Calculated properties

formula, space group, case, theory, result
MgNi2O4, I41/amd, -, r²SCAN+U, phonon contribution to the entropy (T = 50 K) 2.8 J/(mol K); phonon contribution to the entropy (T = 100 K) 16.8 J/(mol K); phonon contribution to the entropy (T = 200 K) 60.9 J/(mol K); phonon contribution to the entropy (T = 298 K) 105.0 J/(mol K); phonon contribution to the entropy (T = 600 K) 207.2 J/(mol K); phonon contribution to the entropy (T = 1000 K) 291.2 J/(mol K)
Pt2Ni8Ga, "C2/m, #12", "(110) slab, 3.5 Å film", PBEsol+DMFT, Sommerfeld parameter γ 217.8 mJ/(mol K²)